Simulation summary

Compound	Space group	System	Functional	Remark	Result
Pd4Cu	I4/mmm	-	DFT-r2SCAN	-	spectral width of the hyperbolic regime 0.00 eV; mean ε2 over 800–2500 nm (interband only, no Drude term) 43
lithium yttrium bromide	C2/c, no. 15	-	DFT-r2SCAN	-	r2SCAN Eg w/o SOC 4.57 eV
Li₂CuAs	P6₃/mmc, no. 194	n-type carriers	HSE06+SOC	-	S (300 K, doping 1e+18 cm⁻³) 29 uV/K; S (300 K, doping 1e+19 cm⁻³) 28 uV/K; S (300 K, doping 1e+20 cm⁻³) 20 uV/K; S (300 K, doping 1e+21 cm⁻³) -12 uV/K
Zn2HfTiN4	Pm	-	DFT-r2SCAN	-	electronic part of the relative permittivity at the r²SCAN level 8.79
NbSi₂/BeTe (001) interface	-	-	r2SCAN with HSE06 band edges	this method failed a lab check: a barrier's change between two contacts on one III–V crystal; this method failed a lab check: a barrier's change between two nitrides or other such compounds on Si or Ge	n-SBH 1.96 eV; p-SBH 0.45 eV
Ti2N2BrCl	Pmm2	-	r2SCAN+rVV10	-	volume per atom 17.4 Å3/atom
Pd15AuBi4	P4/mmm	-	DFT-r2SCAN	-	real part of the dielectric constant at a wavelength of 633 nm -9.3; imaginary relative permittivity (2nk) at 633 nm 36
vanadia	P2₁/c, no. 14	hole-type charge carriers	r2SCAN+SOC	The holes are so heavy that they may hop rather than move in bands, which the calculation assumes	S (300 K, doping 1e+18 cm⁻³) 783 uV/K; S (300 K, doping 1e+19 cm⁻³) 585 uV/K; S (300 K, doping 1e+20 cm⁻³) 387 uV/K; S (300 K, doping 1e+21 cm⁻³) 193 uV/K